DFT results

r²SCAN predicts that Ru4Si3Ti (space group Pmmm, #47) has a unscreened plasma energy of free electrons of 2.49 eV, a least unscreened plasma energy over polarisations of 1.66 eV, a sunlight absorbed by an opaque piece of 51 %, a daylight through a 10 nm film of 21 %, a width of hyperbolic range of 0.19 eV and a mean interband ε2 from 800 to 2500 nm of 16.
r²SCAN gives GaSiSr2 (space group P21/m, #11) a unscreened plasma energy of free electrons of 2.12 eV, a least unscreened plasma energy over polarisations of 1.25 eV, a lowest plasmon of 11.69 eV, a sunlight absorbed by an opaque piece of 59 %, a daylight through a 10 nm film of 33 % and a width of hyperbolic range of 0.13 eV.
r²SCAN predicts that As2BaNi (space group Cmcm, #63) has a unscreened plasma energy of free electrons of 3.18 eV, a least unscreened plasma energy over polarisations of 1.99 eV, a lowest plasmon of 13.02 eV, a plasmonic quality −ε1/ε2 at 633 nm of 0.12, a sunlight absorbed by an opaque piece of 48 % and a daylight through a 10 nm film of 39 %.
r²SCAN gives EuIn2Y (space group P4/mmm, #123) a unscreened plasma energy of free electrons of 3.48 eV, a lowest plasmon of 11.82 eV, a sunlight absorbed by an opaque piece of 42 %, a daylight through a 10 nm film of 18 % and a mean interband ε2 from 800 to 2500 nm of 29.
r²SCAN predicts that Al2Au3Cu (space group C2/m, #12) has a unscreened plasma energy of free electrons of 5.83 eV, a least unscreened plasma energy over polarisations of 5.41 eV, a plasmonic quality −ε1/ε2 at 633 nm of 0.52, a sunlight absorbed by an opaque piece of 31 %, a daylight through a 10 nm film of 23 % and a width of hyperbolic range of 0.00 eV.
r²SCAN predicts that RuV3Zr2 (space group P63/mmc, #194) has a unscreened plasma energy of free electrons of 2.84 eV, a least unscreened plasma energy over polarisations of 2.74 eV, a lowest plasmon of 9.81 eV, a plasmonic quality −ε1/ε2 at 633 nm of 0.19, a sunlight absorbed by an opaque piece of 37 % and a daylight through a 10 nm film of 17 %.
r2SCAN+rVV10 predicts that Ga2GeSb (space group I-42d, #122) has a unscreened plasma energy of free electrons of 5.10 eV, a least unscreened plasma energy over polarisations of 5.04 eV, a lowest plasmon of 14.49 eV, a sunlight absorbed by an opaque piece of 53 %, a daylight through a 10 nm film of 61 % and a width of hyperbolic range of 0.00 eV.
r²SCAN gives Fe5V4W (space group P4/mmm, #123) a unscreened plasma energy of free electrons of 4.21 eV, a least unscreened plasma energy over polarisations of 3.28 eV, a lowest plasmon of 16.38 eV, a sunlight absorbed by an opaque piece of 41 %, a daylight through a 10 nm film of 25 % and a width of hyperbolic range of 0.00 eV.